Computed values

- MgCoNiGa (space group #216): DFT-r2SCAN calculated E$_g$ 0.0 eV